Computed values

According to r2SCAN, tetragonal Sr₅Zn₂Al (I4/mcm, No. 140) has a magnetic moment of 0.04 μB/atom.
According to LAK, hexagonal Sc₂Al (P6₃/mmc, No. 194) has a magnetic moment of 0.23 μB/atom.
At the r2SCAN level, Co3Rh (P63/mmc) shows a magnetic moment of 1.61 μB/atom.
At the r2SCAN level, CrPd4Cu (P4/mmm) shows a magnetic moment of 0.00 μB/atom.